We ran DFT (PBEsol) on Cu2 Ge1 O6 Si1 (R3, #146) and found that its unit cell volume (hexagonal axes) is 280.1 Å³, its number of formula units Z is 3 and its volume per atom is 9.338 Å³.

When Ba2ZrHfO6 (P4/mmm) is calculated with DFT (r2SCAN), the unit cell volume is 146.6 Å³ and the number of atoms in the cell is 10.

When Co8 Ga4 Nb3 Ta1 (Pm-3m, #221) is calculated with MACE-MPA-0 (machine-learned potential), the conventional cell volume is 209.0 Å³ and the number of formula units Z is 1.

We ran DFT (PBEsol) on Al1 Cu1 Ni2 (P4/mmm, #123) and found that its unit cell volume is 44.58 Å³ and its number of formula units Z is 1.

When Pb2CdSnSe4 (P2/m) is calculated with DFT (r2SCAN), the unit cell volume is 217.7 Å³, the number of atoms in the cell is 8 and the volume per atom is 27.22 Å³.

We ran r²SCAN+rVV10 on C12H9NOS2 (P2_1/c, #14) and found that its conventional cell volume (Z = 4) is 1064 Å³.

We ran DFT (r2SCAN) on Ga1 Ru4 Sc3 (P4/mmm, #123) and found that its cell volume is 124.8 Å³, its number of atoms in the cell is 8 and its volume per atom is 15.60 Å³.

We ran DFT (PBEsol) on Co1 Ge1 Ni1 Si1 (Pmc2_1, #26) and found that its conventional cell volume (8 atoms) is 98.05 Å³ and its volume per atom is 12.26 Å³.